Ta3Mn3BeSi2 in P-62m; DFT (r2SCAN); magnetic moment: 8.03 μB per formula unit
C15 LaRh2 in Fd-3m; DFT (PBE); total magnetic moment: 0.00 μB per formula unit